r2SCAN run on RuY2Ca (P4/mmm) finished: volume of the conventional unit cell = 114.2 Å³, number of atoms in the cell = 4
HSEsol run on TiZrBi (I4/mmm) finished: volume of the conventional unit cell = 256.0 Å³, number of atoms in the cell = 12
r²SCAN+rVV10 run on Cd2GeSiP4 (I-4) finished: volume of the unit cell = 345.9 Å³, number of atoms in the cell = 16
r2SCAN run on Hf5Si3 (P63/mcm) finished: unit cell volume (Z = 2) = 293.0 Å³